Simulation summary

Crystal & Symmetry & Theory & Result \\
\hline
gold bismuth arsenide AuBiAs & P3m1, no. 156 & DFT (r2SCAN) & unit cell volume 70.73 Å³; number of formula units Z 1 \\
ordered Mo0.75W0.25S2 & Imm2, no. 44 & DFT-LDA & unit cell volume (24 atoms) 405.4 Å³ \\
CdZnTe2 & R3m & rev-vdW-DF2 & unit cell volume (hexagonal axes) 383.9 Å³; number of formula units Z 3 \\
CsPbF2I & Pmmm, no. 47 & RPBE & unit cell volume 343.3 Å³; number of formula units Z 2 \\
calcium zinc fluoride CaZnF4 & I41/a, no. 88 & PET-OMat-S (machine-learned potential) & unit cell volume 321.4 Å³; number of formula units Z 4; volume per atom 13.39 Å³ \\
β-Ga2O3 & - & MACE-MPA-0 (machine-learned potential) & unit cell volume 218.6 Å³; number of formula units Z 4 \\
LaAlO3 & P3m1 & MACE-MPA-0 (machine-learned potential) & unit cell volume (Z = 3) 191.3 Å³ \\
BiAlO2S & P4mm, no. 99 & MACE-MPA-0 (machine-learned potential) & unit cell volume 76.84 Å³; number of atoms in the cell 5 \\
α-Ca & - & PET-OMat-S (machine-learned potential) & unit cell volume (4 atoms) 168.2 Å³ \\
TiMo & R-3m & WC & unit cell volume (hexagonal axes) 95.09 Å³; number of formula units Z 3 \\
strontium lanthanum iron oxide SrLaFe2O6 & C2, no. 5 & DFT (r2SCAN) & unit cell volume (Z = 2) 233.0 Å³ \\
Ba2Zn6In & P-3m1 & DFT (r2SCAN) & unit cell volume (9 atoms) 207.3 Å³; volume per atom 23.03 Å³ \\
scandium thallium phosphide Sc2TlP3 & P-6m2, no. 187 & DFT (r2SCAN) & unit cell volume 123.7 Å³; number of formula units Z 1 \\
CuPt-ordered InGaP2 & R3m & DFT (r2SCAN) & unit cell volume (hexagonal axes) 275.8 Å³; number of formula units Z 3 \\
Ca2Pt2Sn intermetallic & C2/c, no. 15 & r2SCAN+rVV10 & unit cell volume 445.4 Å³; number of formula units Z 4; volume per atom 22.27 Å³ \\
BaNiF6 & R-3m & PET-OMAD-S (machine-learned potential) & unit cell volume (hexagonal axes, Z = 3) 321.7 Å³; volume per atom 13.40 Å³ \\